DFT results

O8SnZr3 (P-4m2) was studied in HSE06, where its unit cell volume (Z = 1) equals 169.2 Å³.